Computed values

Formula & Symmetry & Method & Result \\
\hline
Li3LaAs2 & No. 164 & HSE12 & unit cell volume 114.5 Å³; number of formula units Z 1 \\
Cd6S3Se2Te & P4/mmm & CHGNet 0.3.0 (machine-learned potential) & unit-cell volume (12 atoms) 291.5 Å³; volume per atom 24.29 Å³ \\